DFT results

compound  method  remark  result
SiH/PdSe2 van der Waals heterostructure  r2SCAN+rVV10  -  adhesion energy 8.67 meV/Å²; interlayer distance 2.584 Å; interfacial dipole -0.043 eV
WS2/PdSe2 van der Waals heterostructure  r2SCAN+rVV10  -  adhesion energy 15.64 meV/Å²; interlayer distance 3.328 Å; interfacial dipole 0.028 eV
MgI2/ZrSSe van der Waals heterostructure  r2SCAN+rVV10  -  adhesion energy 11.0 meV/Å²; interlayer distance 3.69 Å; interfacial dipole -0.122 eV
ZrSSe on PdSe2  r2SCAN+rVV10  -  adhesion energy 14.4 meV/Å²; interlayer distance 3.28 Å; interfacial dipole 0.126 eV
HfSe3/WSi2N4 van der Waals heterostructure  r2SCAN+rVV10  -  adhesion energy 18.5 meV/Å²; interlayer distance 3.41 Å; interfacial dipole 0.0406 eV
HfSe2/BiTeI van der Waals heterostructure  r2SCAN+rVV10  -  adhesion energy 11.71 meV/Å²; interlayer distance 3.575 Å
In2Se3-oct/MoO3 van der Waals heterostructure  r2SCAN+rVV10  unreliable, as it has next to no gap  adhesion energy 8.41 meV/Å²
SnS/W0.5Mo0.5S2 van der Waals heterostructure  r2SCAN+rVV10  -  adhesion energy 19.3 meV/Å²; interlayer distance 3.33 Å; interfacial dipole -0.118 eV
PdSe2/SnS2 van der Waals heterostructure  r2SCAN+rVV10  -  adhesion energy 13.1 meV/Å²; interlayer distance 3.31 Å; interfacial dipole -0.0274 eV
PbI2/BiITe van der Waals heterostructure  r2SCAN+rVV10  -  adhesion energy 9.37 meV/Å²; interlayer distance 3.755 Å
ZrSeS/MoTeS van der Waals heterostructure  r2SCAN+rVV10  -  adhesion energy 15.47 meV/Å²; interlayer distance 3.299 Å; interfacial dipole 0.001 eV
Cu2WS4 on HfSe3  r2SCAN+rVV10  -  adhesion energy 13.31 meV/Å²; interlayer distance 3.369 Å; interfacial dipole 0.038 eV